{"compound": "zinc-blende InSb", "method": "GGA-PBE", "cell volume [Å³]": 292.2, "number of atoms in the cell": 8, "volume per atom [Å³]": 36.52}
{"compound": "orthorhombic VCu₂", "space_group": "Cmcm, no. 63", "method": "MACE-MPA-0 (machine-learned potential)", "cell volume [Å³]": 150.0, "number of atoms in the cell": 12}
{"compound": "GeTe", "space_group": "Cmcm", "method": "GGA-PBEsol", "cell volume [Å³]": 206.8, "number of formula units Z": 4}
{"compound": "tetragonal CaNiBN", "space_group": "P4/nmm, no. 129", "method": "LDA", "cell volume [Å³]": 88.82, "number of formula units Z": 2, "volume per atom [Å³]": 11.10}
{"compound": "orthorhombic Ni₅Al₃", "space_group": "Cmmm, no. 65", "method": "r²SCAN", "cell volume (Z = 2) [Å³]": 181.4}
{"compound": "monoclinic Sc₆C₂N", "space_group": "C2/m, no. 12", "method": "r²SCAN", "cell volume (Z = 2) [Å³]": 308.1, "volume per atom [Å³]": 17.12}
{"compound": "SrLaAg2Ga2", "space_group": "P-3m1", "method": "SevenNet-l3i5 (machine-learned potential)", "cell volume [Å³]": 154.0, "number of atoms in the cell": 6}
{"compound": "hexagonal Co₃Pd", "space_group": "P6̄m2, no. 187", "method": "PET-OMat-S (machine-learned potential)", "cell volume [Å³]": 48.58, "number of formula units Z": 1}